First-principles data

sulvanite-type Cu$_{3}$TaSe$_{4}$
functional: an optimally tuned hybrid (PBE-based)
optimally tuned α$_{SR}$: 28.1 %
spread Ω of the Wannier function used in the optimal tuning: 2.49 Å²